{"compound": "Cd0.5Mg0.5S0.6875Te0.3125/InP on InP(110)", "method": "HSE06 + spin-orbit coupling", "remark": "this method failed a lab check: barrier for electrons", "electron barrier from the first layer into the second [eV]": -0.280}
{"compound": "Si0.09375Ge0.90625/Si0.5Ge0.5, coherently strained to (001)-oriented Si0.375Ge0.625", "method": "HSE06 + spin-orbit coupling", "electron barrier from the first layer into the second [eV]": -0.280, "hole barrier from the first layer into the second [eV]": 0.379, "calculated first layer's gap [eV]": 0.802, "calculated second layer's gap [eV]": 0.900}
{"compound": "GaAs0.25Sb0.75/aluminum arsenide, coherently strained to (001)-oriented In0.3125Ga0.6875As", "method": "HSE06 + spin-orbit coupling", "electron barrier from the first layer into the second [eV]": -0.167, "hole barrier from the first layer into the second [eV]": 1.31, "calculated first layer's gap [eV]": 0.656, "calculated second layer's gap [eV]": 1.80}
{"compound": "NaTaO3/Ba0.5Sr0.5TiO3 on Ba0.5Sr0.5TiO3(001)", "method": "a dielectric-dependent hybrid + spin-orbit coupling", "remark": "this method failed a lab check: barrier for electrons", "electron barrier from the first layer into the second [eV]": -0.420}